Computed values

crystal; space group; system; method; remark; result
Ge3Sb2Se6; C2/m, monoclinic; -; r2SCAN+D4; -; "surface energy weighted by Wulff facet area fractions 0.24 J m-2; largest {hkl} Wulff area fraction 38 %; degree of flatness of the equilibrium particle shape 1.34; elongation of the crystal's equilibrium form 1.67; sphericity Ψ of the equilibrium particle shape 0.81; E_form (5 nm NP) -0.166 eV/atom"
Sr3Te2Se; P-3m1, trigonal; -; r2SCAN+rVV10 and r2SCAN; -; "dimensionless Fröhlich coupling strength for electrons 1.50; electron-polaron binding energy E_b 34 meV; polaron mass for electrons 0.50 m0; Frohlich coupling strength for holes 1.76; hole polaron stabilization energy 40 meV; polaron effective mass m_p* (holes) 0.83 m0"
C3H12GaN; R3m; -; DD-r2SCANH; -; calculated band gap E_g 9.02 eV
NiAs-type IrSn; P63/mmc; +1.5% biaxial strain in the (11-20) plane; DFT (r2SCAN); -; "electronic DOS in a window of about ±0.2 eV centered on the Fermi energy 0.370 states/eV per atom; Fermi velocity averaged over the Fermi surface 8.247 10⁵ m/s; energy difference ΔE with respect to the unstrained lattice 6.426 meV/atom; average in-plane stress (tensile positive) 3.329 GPa"
K2HgSnSe4 (100); I-42m, tetragonal; -; DFT (r2SCAN); -; surface energy γ 0.22 J m-2
Y4Mg3Ni2; P2/m; -; DFT (r2SCAN); -; "ε_2^inter(3 eV) 10; ε_2^inter(5 eV) 4.8"
c-BN(001)/YAu interface; -; -; r2SCAN with HSE06 band edges; this method failed its lab check; "E_c − E_F at the interface 3.20 eV; E_F − E_v at the interface 2.58 eV"
Ca6ZrO8; Fm-3m, cubic; 300 K; DFT (r2SCAN); -; "third-order force as a percentage of the second-order force for classical thermal displacements 15; 4ph percentage of the scattering rate of heat-carrying modes 4; coherence contribution to lattice thermal conductivity in percent 6"
Y2OS2; P21/c, monoclinic; interstitial H atom; DD-RSH-CAM; -; "(+1/−1) level relative to the valence band maximum 2.30 eV; (+1/−1) level's depth below the conduction band minimum 1.74 eV"
BaTiO3/Sr0.5Pb0.5Zr0.25Sn0.75O3 on BaTiO3(001); -; -; a dielectric-dependent hybrid + spin-orbit coupling; -; "ΔE_v (BaTiO3 relative to Sr0.5Pb0.5Zr0.25Sn0.75O3) -0.176 eV; calculated E_g(BaTiO3) 3.187 eV; calculated E_g(Sr0.5Pb0.5Zr0.25Sn0.75O3) 4.425 eV"
Cd2Ge3O8; C2/m, monoclinic; -; DFT (r2SCAN); -; "hole effective mass along the b axis 1.2 m0; effective mass of holes at 2° to the a-axis 2.1 m0; effective mass of holes at 2° to the ab-plane normal 32 m0"
Rh2Al8Ge; C2/m, monoclinic; -; DFT (r2SCAN); -; ΔH_f -0.43 eV/atom
BaSnTeO6; P-31c; at 600 K; DFT (r2SCAN); -; "lattice thermal conductivity κ_L in the a direction 3.8 W/m-K; b-direction phonon thermal conductivity k_ph 3.8 W/m-K; lattice thermal conductivity κ_l in the c direction 1.8 W/m-K"
Cr3C2; R-3c, rhombohedral; -; DFT (r2SCAN); -; shortest Cr–C bond length 1.97 angstrom
La6CoRh2Pd; R3, rhombohedral; -; DFT (r2SCAN); -; "G 13.2 GPa; Young's modulus E 35.8 GPa; Poisson's ratio (μ) 0.36; D_calc 6.85 g/cm³; bulk modulus (K) 41.9 GPa; universal elastic anisotropy index 0.36"
Si3As4; P-43m, cubic; 300 K; DFT (r2SCAN); -; "third-order force as a percentage of the second-order force for classical thermal displacements 16; 4ph percentage of the scattering rate of heat-carrying modes 5; coherence contribution to lattice thermal conductivity in percent 1"